## InCrO4F (space group C2/m), (001) surface, ending in O over Cr, from the bulk band edges
hybrid DFT (HSE06) results
valence band maximum below the vacuum level: 9.8 eV

## Mg3HfTi2N6(010) surface (space group C2/m, No. 12), film thickness 4.6 Å
DFT (r2SCAN) results
valence band maximum below the vacuum level: 4.2 eV

## Mg3IrO6(11-20) surface (space group R-3, No. 148), terminated by half a layer of Mg over O, from the bulk band edges
DFT (r2SCAN) results
valence band maximum below the vacuum level: 5.9 eV

## CoScTe(110) surface (space group F-43m, No. 216), spin polarisation off
DFT (r2SCAN) results
valence band maximum below the vacuum level: 3.6 eV

## scandium(III) telluride(10-2) surface (space group P2_1/m, No. 11), terminated by Te over ScTe, from the bulk band edges
hybrid DFT (HSE06) results
valence band maximum below the vacuum level: 5.4 eV

## cubic yttrium oxyfluoride(110) surface (space group F-43m, No. 216), terminated by half a layer of YOF over YOF, from the bulk band edges
DFT (r2SCAN) results
valence band maximum below the vacuum level: 6.3 eV

## ordered Cd0.5Zn0.5Te(10-10) surface (space group P3m1, No. 156), terminated by CdTe over ZnTe, from the bulk band edges
r2SCAN+rVV10 results
valence band maximum below the vacuum level: 5.3 eV